Simulation summary

With r²SCAN+rVV10, we obtain for BaY₂F₈ (C2/m, No. 12) a density of 5.11 g/cm³, an energy above competing phases of -2 meV/atom and a cohesive energy of 6.12 eV/atom. Experimentally, it has a density of 5 g/cm³.
With r²SCAN, we obtain for ScPd₂Ag (P4/mmm, No. 123) a density of 9.347 g/cm³, a mean distance to the nearest neighbour of 2.808 Å, a lattice constant a of 4.135 Å, a lattice constant c of 3.800 Å and a mean distance from the Ag site to its 12 nearest neighbours of 2.846 Å.
With r²SCAN, we obtain for SrLuYO₄ (P6̄, No. 174) a density of 6.84 g/cm³ and a cohesive energy of 6.67 eV/atom.
With r²SCAN, we obtain for CrAu₇ (Fm3̄m, No. 225) a density of 17.14 g/cm³, an energy above competing phases of 29 meV/atom, a cohesive energy of 3.45 eV/atom and a states at Fermi level of 0.25 per eV per atom.